First-principles data

MACE-MPA-0+D3(BJ) (machine-learned potential) predicts that Cs4BiSbO5 (Cm) has a unit-cell volume of 616.5 Å³ and a number of formula units Z of 2.
LDA predicts that 3C-carborundum (#216) has a conventional cell volume of 81.73 Å³, a number of formula units Z of 4 and a volume per atom of 10.22 Å³.
r2SCAN+rVV10 gives monoclinic Ba1 Ge1 Pb1 (#10) a conventional cell volume (6 atoms) of 195.5 Å³.
HSE06 predicts that tetragonal Ag1 Al3 In1 (#107) has a unit cell volume of 197.3 Å³ and a number of formula units Z of 2.
r2SCAN predicts that tetragonal Be1 C4 Hg1 N4 S4 (#82) (remark: doubtful: two programs disagree under PBEsol) has a conventional cell volume of 542.0 Å³ and a number of atoms in the cell of 28.
r2SCAN+U gives monoclinic Ca2 O6 Ti1 V1 (#14) a unit cell volume (Z = 2) of 219.8 Å³ and a volume per atom of 10.99 Å³.
optB88-vdW predicts that orthorhombic caesium tetrachlorocuprate (#62) has a volume of the conventional unit cell of 894.9 Å³, a number of formula units Z of 4 and a volume per atom of 31.96 Å³.
PBEsol predicts that In3GaSb4 (P-43m) has a cell volume V (8 atoms) of 264.8 Å³ and a volume per atom of 33.10 Å³.
PET-OMat-S (machine-learned potential) gives MgCd3PdPtCu6 (R3m) a volume of the unit cell (hexagonal axes) of 555.7 Å³ and a number of formula units Z of 3.
r2SCAN+rVV10 gives tetragonal N1 Sr4 Te2 (#139) a unit-cell volume of 431.6 Å³ and a number of atoms in the cell of 14.
r2SCAN+rVV10 predicts that monoclinic Au1 Co1 S2 (#13) has a cell volume V (Z = 2) of 131.0 Å³ and a volume per atom of 16.38 Å³.
r2SCAN gives cubic Cu1 In1 Lu1 Zn1 (#216) a volume of the conventional unit cell (Z = 4) of 285.8 Å³.